crystal, space group, case, theory, remark, result, expt.
BaGaB4O8(OH)·H2O, P-1, -, hybrid DFT (HSE06), -, calculated band gap 6.8 eV, -
orthorhombic ZrSi2, Cmcm, -, DFT (r2SCAN), -, nearest neighbours (Si–Si) 2.39 Å; nearest neighbours (Zr–Si) 2.72 Å, -
cubic AlAs(110) with a trigonal HfTe2(0001) overlayer, -, -, r2SCAN+rVV10, -, shortest distance across 3.54 Å; interface dipole 0.0245 eV, -
"cubic GaAs(100) with a tetragonal ZnSnP2(100) overlayer, lattice match 2", -, -, r2SCAN+rVV10, not checked against measurements, valence offset (film less substrate) -0.23 eV; conduction offset (film less substrate) 0.13 eV, "the interface of GaAs with ZnSnP2: valence band offset = 0.13 eV (in size, staggered gaps), conduction band offset = 0.03 eV (in size, staggered gaps)"
tetragonal K2PdCl4, P4/mmm, -, r2SCAN+rVV10, -, hole mass (in the ab plane) 24 m_e; hole mass (along c) 1.1 m_e, -
hexagonal Y10Ga3Te3, P-62m, -, DFT (r2SCAN), -, mean Bader basin volume (Y) 20.4 Å³; mean Bader basin volume (Ga) 36.4 Å³; mean Bader basin volume (Te) 38.1 Å³, -
rhombohedral Y2SeS, R3m, -, DFT (r2SCAN), -, bulk modulus 89 GPa, -
orthorhombic TaNiPt, Ama2, -, DFT (r2SCAN), -, "electrons per atom (filled shells, Ta 5d) 3.9; band centre from the Fermi level (filled shells, Ta 5d) -3.40 eV; electrons per atom (filled shells, Ni 3d) 8.8; band centre from the Fermi level (filled shells, Ni 3d) -1.95 eV; electrons per atom (filled shells, Pt 5d) 8.8; band centre from the Fermi level (filled shells, Pt 5d) -4.27 eV", -
monoclinic MgSb2F12, C2, -, hybrid DFT (HSE06), -, calculated least direct gap 6.90 eV; calculated band gap with spin-orbit coupling 6.89 eV; calculated least direct gap with spin-orbit coupling 6.89 eV, -
orthorhombic BaMg2O3, Immm, conduction electrons, HSE06 with spin–orbit coupling, -, Seebeck coefficient at 300 K (doping 1e+18 per cm³) -423 μV/K; Seebeck coefficient at 300 K (doping 1e+19 per cm³) -231 μV/K; Seebeck coefficient at 300 K (doping 1e+20 per cm³) -81 μV/K; Seebeck coefficient at 300 K (doping 1e+21 per cm³) -27 μV/K, -
2H-WS2, P6_3/mmc, substitutional N on the S site adjacent to substitutional Mo on the W site (N_S–Mo_W), DFT (r2SCAN), -, binding energy (positive if they attract) (Mo_W(0) + N_S(0) → Mo_W–N_S(0)) -0.08 eV; binding energy (positive if they attract) (Mo_W(0) + N_S(-1) → Mo_W–N_S(-1)) -0.08 eV, -
tetragonal SrB2C2, I4/mcm, -, hybrid DFT (HSE06), -, lattice constant a 5.384 Å; lattice constant c 8.164 Å; density 3.740 g/cm³; mean distance to the nearest neighbour 1.806 Å; mean distance from Sr to its 16 nearest neighbours 2.896 Å, -
cubic NiCuTe, F-43m, -, hybrid DFT (HSE06), -, lowest optical phonon at the zone centre (negative if imaginary) 115.6 cm⁻¹, -
tetragonal BaRu2SiP, I4mm, "-3% uniaxial strain along [001], other dimensions held", r2SCAN+SOC, -, "density of states within about 0.2 eV of the Fermi level 0.388 states/eV per atom; energy relative to the unstrained cell 4.325 meV/atom; uniaxial stress, positive in tension -2.434 GPa", -
cubic BaS(100) with a monoclinic LuNbO4(110) overlayer, -, -, r2SCAN+rVV10 with HSE06 band edges, -, valence offset (film less substrate) -1.58 eV; conduction offset (film less substrate) 0.562 eV, -
monoclinic MgZn4Se3Te2, Cm, +2% biaxial strain in the (001) plane, DFT (PBEsol), -, lowest optical phonon at the zone centre (negative if imaginary) 48.53 cm⁻¹, -
ScTa5Ru6, Cmmm, -, DFT (r2SCAN), -, formation energy -0.5 eV per atom, -
monoclinic LaBi2, C2/m, -, isotropic Eliashberg theory in r2SCAN, -, superconducting temperature by isotropic Eliashberg theory in r2SCAN 0.4 K, -
tetragonal TlLa5Se8, I-4, -, r2SCAN+rVV10, -, "electrons per atom (filled shells, Tl 6s) 1.9; band centre from the valence band top (filled shells, Tl 6s) -4.00 eV; electrons per atom (filled shells, Tl 6p) 1.1; electrons per atom (filled shells, La 5d) 1.8; electrons per atom (filled shells, La 4f) 0.2; band centre from the valence band top (filled shells, La 4f) -1.62 eV", -
tetragonal Pt4SeS3, P-4m2, -, DFT (r2SCAN), signs depend on the cell's orientation, piezoelectric stress coefficient (e15) -0.07 C/m²; piezoelectric stress coefficient (e31) 0.02 C/m², -
monoclinic Sr6Ga2RuO12, C2/m, -, DFT (r2SCAN), -, electron mass (at 8° from a) 3.6 m_e; electron mass (along b) 10 m_e; electron mass (at 8° from the normal to the ab plane) 16 m_e, -
rhombohedral Sc2SiTe, R3m, -, revTPSS, -, density of states within about 0.2 eV of the Fermi level 0.319 states/eV per atom; mean Fermi velocity 4.094 10⁵ m/s, -
NaCl-type LuBi, -, -0.5% uniaxial strain along [001], LDA+SOC, -, density of states within about 0.2 eV of the Fermi level 0.188 states/eV per atom; mean Fermi velocity 6.887 10⁵ m/s, -
Rb4YNp3O12, Im-3m, -, DFT (r2SCAN), -, mean electron effective mass 2.70 electron masses, -
orthorhombic C5H4ClNO, Fdd2, -, hybrid DFT (HSE06), -, calculated band gap 4.2 eV, -
monoclinic Ba2CPNBr2, Cm, -, TASK, -, onset of strong absorption (10 per μm) 3.982 eV; reflectance at 589 nm 9.679 %; refractive index at 589 nm 1.903; extinction coefficient at 589 nm 0.000; refractive index at 193 nm 1.869; extinction coefficient at 193 nm 0.435, -
orthorhombic NaAgSnCl4, Imma, -, hybrid DFT (HSE06), -, calculated band gap 3.6 eV, -
Sr2IrSi, Amm2, -, DFT (r2SCAN), -, mean Bader basin volume (Sr) 21.7 Å³; mean Bader basin volume (Ir) 40.2 Å³; mean Bader basin volume (Si) 27.2 Å³, -
rhombohedral Tl3Y3NpS8, R-3m, -, r2SCAN+rVV10, -, largest spin moment within a sphere 2.93 μB, -
monoclinic LiSe8, C2/m, -, rVV10, -, density of states within about 0.4 eV of the Fermi level 0.292 states/eV per atom, -
Sc3AgC, Pm-3m, -, DFT (r2SCAN), -, states at the Fermi level 0.60 per eV per atom, -
hexagonal DyMnGa, P-62m, -, DFT (r2SCAN), 4f levels left out, calculated band gap 0.0 eV, -